First-principles data

* AgAlS2 in P3m1, No. 156, iron substitutional on silver, 1 in 9: HSE06 substitution energy 0.5 eV
* MnAl in Pm-3m, Hf substituting for Mn, 1 in 16: PBEsol substitution energy 0.8 eV
* BaSi2 in R-3m, Sr substituting for Ba, 1 in 8: MACE-MPA-0 (machine-learned potential) substitution energy -0.2 eV
* GeSi2C2Sn in Pmm2, No. 25, boron substitutional on carbon (next to 4 Si), 1 in 8: SOGGA substitution energy 0.4 eV
* Sr2Au3Al4Sb in P-4m2, No. 115, zinc substitutional on gold (4-fold site), 1 in 12: LDA (remark: doubtful: it includes the strain energy of another functional's geometry) substitution energy 0.8 eV